| crystal | symmetry | case | method | remark | formation energy [eV per atom] |
|---|---|---|---|---|---|
| Mg2CdSn3O6 | Cm | - | rev-vdW-DF2 | - | -1.78 |
| rhombohedral GeAs$_4$ | R$\bar{3}$m, No. 166 | - | rev-vdW-DF2 | - | 0.11 |
| monoclinic lithium manganese plutonium selenide (Li$_3$Mn$_2$PuSe$_6$) | C2/m, No. 12 | - | r²SCAN | - | -1.26 |
| Sn2AsTe | R-3m | - | r²SCAN | - | -0.12 |
| FeRu3 | I4/mmm | - | DFT-LDA | not the ground state; doubtful: it includes the strain energy of another functional's geometry | 0.17 |
| monoclinic Ca-Rh-Bi compound Ca$_3$RhBi$_3$ | C2/m, No. 12 | - | r2SCAN+rVV10 | - | -0.76 |
| monoclinic Ba-Zn-Cd compound Ba$_8$Zn$_3$Cd | C2/m, No. 12 | - | GGA-PBEsol | - | -0.14 |
| orthorhombic Cd-Ti-Al-Ga compound CdTiAlGa | Pmmm, No. 47 | periodic 1/1 multilayer | GGA-PBEsol | - | -0.27 |
| cubic cuprous hexafluoroantimonate | Fm$\bar{3}$m, No. 225 | - | r²SCAN | - | -2.22 |
| rhombohedral nickel gold sulfide (NiAuS$_2$) | R$\bar{3}$m, No. 166 | - | r²SCAN | - | -0.34 |
| rhombohedral Ca-Mg-Ni compound Ca$_2$MgNi$_{16}$ | R3m, No. 160 | - | r²SCAN | - | -0.06 |
| NaRuF6 (sodium ruthenium fluoride) | R-3 | - | r²SCAN | - | -2.33 |
| monoclinic KYbSiS$_4$ | P2$_1$, No. 4 | - | MS2 | - | -1.42 |
| tetragonal In-Ga-Bi compound InGaBi$_2$ | I$\bar{4}$2d, No. 122 | - | r²SCAN | - | -0.05 |
| PdAuAl2 | P4/mmm | - | TM | - | -0.54 |
| orthorhombic tin silicide (SnSi$_5$) | Imm2, No. 44 | - | PET-OMAD-S (machine-learned potential) | - | 0.07 |
| trigonal Mg$_2$Sn$_4$CN | P$\bar{3}$m1, No. 164 | - | r²SCAN | - | 0.50 |
| hexagonal magnesium vanadium oxide (Mg$_2$V$_3$O$_8$) | P6$_3$mc, No. 186 | - | HSE | - | -2.66 |
| Sr3Cu2Si3 | Cmcm | - | r²SCAN | - | -0.40 |
| monoclinic lanthanum indium neptunium telluride (La$_2$In$_3$NpTe$_6$) | C2/m, No. 12 | - | r2SCAN+rVV10 | - | -1.11 |
| CaMgS2 | P4/mmm | - | HSE | - | -1.85 |
| monoclinic AlB$_3$Sb$_3$As | Pm, No. 6 | - | GGA-PBEsol | - | 0.34 |
| tetragonal Mg-Y-Sn compound MgYSn$_2$ | P4/mmm, No. 123 | - | PET-OMat-S (machine-learned potential) | - | -0.50 |
| Ba4Zn3Fe2Si3O16 | P21 | - | r²SCAN | - | -2.64 |